Computed values

r²SCAN gives Ag4CaMg2Zn (space group R-3m) a formation energy relative to the convex hull of 88 meV/atom, a cohesive energy of 2.45 eV per atom, an electronic density of states at the Fermi level N(E_F) of 0.33 per eV per atom, a Sommerfeld parameter γ from the bare DOS at E_F of 6.32 mJ/(mol K²) and a volumetric mass density of 6.12 g cm⁻³. PBEsol+DMFT gives GaMgNi2 (space group P4/mmm) a γ_el of 7.788 mJ/(mol K²). PBEsol+DMFT gives Ga6Mn (space group Cmcm) a γ_el of 5.159 mJ/(mol K²). r²SCAN gives Al8CaFe4 (space group I4/mmm) a phonon entropy S_ph(50 K) of 9 J/(mol K), a phonon entropy S_ph(100 K) of 61 J/(mol K), a phonon entropy S_ph(200 K) of 195 J/(mol K), a phonon entropy S_ph(298 K) of 303 J/(mol K), a phonon entropy S_ph(600 K) of 515 J/(mol K) and a phonon entropy S_ph(1000 K) of 677 J/(mol K). r²SCAN predicts that F5SbSr (space group Pbcm) has a constant-volume heat capacity at 50 K of 42.0 J/(mol K), a constant-volume heat capacity at 100 K of 87.5 J/(mol K), a constant-volume heat capacity at 200 K of 135.1 J/(mol K), a constant-volume heat capacity at 298 K of 154.0 J/(mol K), a constant-volume heat capacity at 600 K of 168.7 J/(mol K) and a constant-volume heat capacity at 1000 K of 172.2 J/(mol K). r²SCAN predicts that Ca2RhCu2 (space group Immm) has a formation energy relative to the convex hull of 30 meV/atom, a cohesive energy of 3.73 eV per atom, an electronic density of states at the Fermi level N(E_F) of 0.43 per eV per atom, a Sommerfeld parameter γ from the bare DOS at E_F of 5.10 mJ/(mol K²) and a volumetric mass density of 5.29 g cm⁻³. r²SCAN gives Cs2ThF6 (space group Immm) a phonon entropy S_ph(50 K) of 49.5 J/(mol K), a phonon entropy S_ph(100 K) of 120.6 J/(mol K), a phonon entropy S_ph(200 K) of 233.1 J/(mol K), a phonon entropy S_ph(298 K) of 311.4 J/(mol K), a phonon entropy S_ph(600 K) of 460.8 J/(mol K) and a phonon entropy S_ph(1000 K) of 574.2 J/(mol K). r²SCAN predicts that Al2BaGe2 (space group I4/mmm) has a formation energy relative to the convex hull of 11 meV/atom, a cohesive energy of 3.88 eV per atom, an electronic density of states at the Fermi level N(E_F) of 0.19 per eV per atom, a Sommerfeld parameter γ from the bare DOS at E_F of 2.20 mJ/(mol K²) and a volumetric mass density of 4.70 g cm⁻³. r²SCAN predicts that CoRh5 (space group P4/mmm) has a formation energy relative to the convex hull of 28 meV/atom, a cohesive energy of 5.30 eV per atom, an electronic density of states at the Fermi level N(E_F) of 1.15 per eV per atom, a Sommerfeld parameter γ from the bare DOS at E_F of 16.32 mJ/(mol K²) and a volumetric mass density of 11.89 g cm⁻³. r2SCAN+rVV10 gives Mo2S3Se (space group P3m1) a phonon entropy S_ph(50 K) of 7.8 J/(mol K), a phonon entropy S_ph(100 K) of 31.2 J/(mol K), a phonon entropy S_ph(200 K) of 88.2 J/(mol K), a phonon entropy S_ph(298 K) of 136.2 J/(mol K), a phonon entropy S_ph(600 K) of 232.2 J/(mol K) and a phonon entropy S_ph(1000 K) of 306.6 J/(mol K). r2SCAN+U gives SrMo2O2(P2O7)2 (space group P21/c) a constant-volume heat capacity at 50 K of 60 J/(mol K), a constant-volume heat capacity at 100 K of 156 J/(mol K), a constant-volume heat capacity at 200 K of 290 J/(mol K), a constant-volume heat capacity at 298 K of 373 J/(mol K), a constant-volume heat capacity at 600 K of 492 J/(mol K) and a constant-volume heat capacity at 1000 K of 540 J/(mol K). r²SCAN gives Rh2ScSi2 (space group I4/mmm) a formation energy relative to the convex hull of 0.0 meV/atom, a cohesive energy of 5.94 eV per atom, an electronic density of states at the Fermi level N(E_F) of 0.41 per eV per atom, a Sommerfeld parameter γ from the bare DOS at E_F of 4.85 mJ/(mol K²) and a volumetric mass density of 6.62 g cm⁻³. r²SCAN gives TaZn2 (space group P63/mmc) an isobaric heat capacity at room temperature of 72.9 J/(mol K), a specific heat (300 K) of 0.234 J g⁻¹ K⁻¹ and a molar electronic heat capacity C_e of 0.9 J/(mol K). PBEsol+DMFT predicts that Fe6NiPt (space group Fm-3m) (+1.5% (110) biaxial strain) has a γ_el of 163.28 mJ/(mol K²). r²SCAN predicts that Al5Rh2 (space group P63/mmc) has a constant-volume heat capacity at 50 K of 23.8 J/(mol K), a constant-volume heat capacity at 100 K of 79.1 J/(mol K), a constant-volume heat capacity at 200 K of 135.1 J/(mol K), a constant-volume heat capacity at 298 K of 154.0 J/(mol K), a constant-volume heat capacity at 600 K of 169.4 J/(mol K) and a constant-volume heat capacity at 1000 K of 172.9 J/(mol K). r²SCAN predicts that NiIr2Pd (space group R-3m) has a formation energy relative to the convex hull of 80 meV/atom, a cohesive energy of 5.69 eV per atom, an electronic density of states at the Fermi level N(E_F) of 1.06 per eV per atom, a Sommerfeld parameter γ from the bare DOS at E_F of 10.04 mJ/(mol K²), a volumetric mass density of 16.81 g cm⁻³ and a spin-orbit-corrected formation energy per atom of 0.048 eV per atom. r²SCAN gives Sc4Ru7As6 (space group Im-3m) a formation energy relative to the convex hull of 0.0 meV/atom, a cohesive energy of 5.42 eV per atom, an electronic density of states at the Fermi level N(E_F) of 0.57 per eV per atom, a Sommerfeld parameter γ from the bare DOS at E_F of 22.6 mJ/(mol K²) and a volumetric mass density of 8.35 g cm⁻³. r2SCAN+rVV10 predicts that Tl5Ca3Cl12 (space group P-62m) has a formation energy relative to the convex hull of 42 meV/atom, a cohesive energy of 3.60 eV per atom, an electronic density of states at the Fermi level N(E_F) of 0.26 per eV per atom, a Sommerfeld parameter γ from the bare DOS at E_F of 12.4 mJ/(mol K²), a volumetric mass density of 4.62 g cm⁻³ and a spin-orbit-corrected formation energy per atom of -1.844 eV per atom. r2SCAN+rVV10 gives amorphous Sb9Se91 (remark: a learned potential made the glass) a phonon entropy S_ph (T = 300 K) of 5.45 k_B per atom and a zero-point vibrational energy of 23.3 meV/atom. r²SCAN predicts that iron-tungsten-zirconium-boron metallic glass (67 at.% Fe, 8 at.% W, 5 at.% Zr and 20 at.% B) (remark: a learned potential made the glass) has a phonon entropy S_ph (T = 300 K) of 3.10 k_B per atom and a zero-point vibrational energy of 47.9 meV/atom. harmonic phonons (r2SCAN, with PBEsol+U's Born charges) predicts that ZrCuSiAs-type LaMnAsO (space group P4/nmm) has a r2SCAN ratio of the top to the bottom of the first phonon gap (1 if gapless) of 1.08, a ZPVE (r²SCAN) of 38.3 meV/atom, a phonon entropy at 298 K calculated with r2SCAN of 121.2 J/(mol K) and a lattice specific heat at 298 K in the harmonic approximation (r2SCAN) of 90.4 J/(mol K). r²SCAN predicts that CaGa2Zn2 (space group I4/mmm) has a formation energy relative to the convex hull of 38 meV/atom, a cohesive energy of 2.51 eV per atom, an electronic density of states at the Fermi level N(E_F) of 0.33 per eV per atom, a Sommerfeld parameter γ from the bare DOS at E_F of 3.85 mJ/(mol K²) and a volumetric mass density of 5.48 g cm⁻³. r²SCAN predicts that Ag6Al3Zn2 (space group R-3m) has a formation energy relative to the convex hull of 39 meV/atom, a cohesive energy of 2.83 eV per atom, an electronic density of states at the Fermi level N(E_F) of 0.30 per eV per atom, a Sommerfeld parameter γ from the bare DOS at E_F of 7.7 mJ/(mol K²) and a volumetric mass density of 7.97 g cm⁻³. r²SCAN gives V5Ru6Ge (space group P2/m) a formation energy relative to the convex hull of 2 meV/atom, a cohesive energy of 5.78 eV per atom, an electronic density of states at the Fermi level N(E_F) of 0.50 per eV per atom, a Sommerfeld parameter γ from the bare DOS at E_F of 14.3 mJ/(mol K²) and a volumetric mass density of 9.63 g cm⁻³.